Calculated properties

NaLiV2Se3S (C2/m), +3% biaxial strain in the (001) plane, other dimensions held by evGW0@r²SCAN → computed minimum direct band gap 1.026 eV
MgSnP2O8 (C2/m), -1% equibiaxial strain in (100) by DFT-HSE06 → computed minimum direct band gap 5.044 eV
calcium yttrium tin oxide (CaY2SnO6) (R3), +3% equibiaxial strain in (10-10) by evGW0@r²SCAN → computed minimum direct band gap 5.665 eV
hexaiodobenzene (C6I6), -2.25% equibiaxial strain in (001) by r²SCAN+D3(BJ)-ATM → computed minimum direct band gap 1.417 eV
CdThF6 (Fm-3m) by AM05 → computed minimum direct band gap 6.310 eV
4H-germanium, shear strain of +1.5% between the [11-20] and [1-100] directions by DFT-HSE06 → computed minimum direct band gap 0.467 eV, median photon energy hν for optical transitions 3.780 eV
RbBrF2 (P6_3/mmc) by DFT-HSE06 → computed minimum direct band gap 4.627 eV
Sb3O4I (P4/mmm) by DFT-HSE06 → computed minimum direct band gap 2.138 eV, directionally averaged hole effective mass (harmonic mean) 0.573 m₀
Ge2PN3 (P2_1) by GW (G0W0 from HSE06) → computed minimum direct band gap 2.680 eV, median photon energy hν for optical transitions 6.108 eV
Si3Ge (C2/m) by DFT-HSE06 → computed minimum direct band gap 1.168 eV
strontium calcium germanide (SrCa3Ge2) (Pmc2_1), (110)-oriented surface, 8.5 Å thick film by HSE12s → computed minimum direct band gap 0.341 eV
Sc3GaAl2N6 (P-3m1) by DD-RSH-CAM → computed minimum direct band gap 3.627 eV